{"compound": "Ga2Al2PSb2As", "space_group": "Pmm2", "method": "PET-OMat-S (machine-learned potential)", "conventional cell volume (8 atoms) [Å³]": 208.1}
{"compound": "wurtzite SiC", "method": "MEAM (force field)", "conventional cell volume [Å³]": 41.40, "number of formula units Z": 2}